DFT results

Fe2GeAs3 [P21] by r2SCAN (remark: not an altermagnet, but too close in energy to one to be ranked) => spin polarisation of the current along its most favourable direction 0.00 %, largest altermagnetic splitting between spin-up and spin-down bands 0.00 eV, mean altermagnetic spin-splitting energy ⟨ΔE⟩ 0.000 eV
vanadium diiodide [No. 58] by r²SCAN+U+rVV10 (remark: not an altermagnet) => spin polarisation of the current along its most favourable direction 0.00 %, largest altermagnetic splitting between spin-up and spin-down bands 0.00 eV, mean altermagnetic spin-splitting energy ⟨ΔE⟩ 0.000 eV
Mn2TiO6 [No. 136] by r²SCAN+U (remark: not an altermagnet) => spin polarisation of the current along its most favourable direction 0.00 %, largest altermagnetic splitting between spin-up and spin-down bands 0.00 eV, mean altermagnetic spin-splitting energy ⟨ΔE⟩ 0.000 eV